{"formula": "ErPdSn", "sg": "P-62m", "xc": "r²SCAN", "average QTAIM atomic volume of Er [Å^3]": 16.2, "average QTAIM atomic volume of Pd [Å^3]": 23.4, "average QTAIM atomic volume of Sn [Å^3]": 24.0}
{"formula": "beryllium oxide", "sg": "Pm-3n, cubic", "xc": "r²SCAN", "average QTAIM atomic volume of Be [Å^3]": 1.4, "average QTAIM atomic volume of O [Å^3]": 15.2}
{"formula": "tin(II) carbonate", "sg": "Pnma, orthorhombic", "xc": "r²SCAN+rVV10", "average QTAIM atomic volume of Sn [Å^3]": 22.3, "average QTAIM atomic volume of C [Å^3]": 3.1, "average QTAIM atomic volume of O [Å^3]": 14.3}
{"formula": "RhFeSb6", "sg": "C2/m, monoclinic", "xc": "r²SCAN", "average QTAIM atomic volume of Fe [Å^3]": 13.7, "average QTAIM atomic volume of Rh [Å^3]": 19.8, "average QTAIM atomic volume of Sb [Å^3]": 27.2}